| compound | space group | theory | remark | result |
|---|---|---|---|---|
| intermetallic PtZnSn | Pnma, #62 | r2SCAN+rVV10 | - | volume of the conventional unit cell (12 atoms) 210.0 Å³ |
| zirconium tungsten nitride (Zr3WN4) | P-6m2, #187 | r²SCAN | - | volume of the conventional unit cell 92.19 Å³; number of formula units Z 1; volume per atom 11.52 Å³ |
| lithium hydroxide | P4/nmm, #129 | PBE+D3 | - | volume of the conventional unit cell (Z = 2) 52.44 Å³ |
| intermetallic Mn2Fe5Co | I4mm, #107 | r²SCAN | doubtful | volume of the conventional unit cell (16 atoms) 196.8 Å³; volume per atom 12.30 Å³ |
| WVS2Se2 | P3m1, #156 | PBE+D3(BJ) | - | volume of the conventional unit cell 218.1 Å³; number of atoms in the cell 12 |
| ZrTaW4 | P63mc | vdW-DF-cx | - | volume of the conventional unit cell (Z = 2) 211.4 Å³ |
| intermetallic MnFeNi | Imm2, #44 | MACE-MPA-0 (machine-learned potential) | - | volume of the conventional unit cell (6 atoms) 67.67 Å³ |
| Sr4CaO5 | I4/m | rigid-ion Morse (force field) | - | volume of the conventional unit cell 326.3 Å³; number of formula units Z 2 |
| AgSbTe3 | P63/mmc, #194 | r2SCAN+rVV10 | - | volume of the conventional unit cell 295.3 Å³; number of atoms in the cell 10 |
| Zr2CSb | P63/mmc, #194 | r²SCAN | - | volume of the conventional unit cell 144.3 Å³; number of atoms in the cell 8 |
| CuPt-type InAlP2 | - | GGA-PBE | - | volume of the conventional unit cell (hexagonal axes) 282.2 Å³; number of formula units Z 3 |
| CrAl4 | I4/m | DFT-LDA | - | volume of the conventional unit cell 138.6 Å³; number of formula units Z 2 |